Simulation summary

| compound | space group | method | result |
|---|---|---|---|
| LaFe4Sb12 | Im-3 | PBE+D3 | unit cell volume (Z = 2) 745.6 Å³; volume per atom 21.93 Å³ |
| ReO3 | P4/mmm | MS1 | unit cell volume (4 atoms) 53.49 Å³ |
| monoclinic BaMg2Al2N4 (barium magnesium aluminum nitride) | Cm, monoclinic | r2SCAN | unit cell volume (Z = 2) 230.9 Å³; volume per atom 12.83 Å³ |
| monoclinic LuMnFeO4 (lutetium manganese iron oxide) | P2/m, monoclinic | r2SCAN | volume of the conventional unit cell 172.9 Å³; number of formula units Z 2; volume per atom 12.35 Å³ |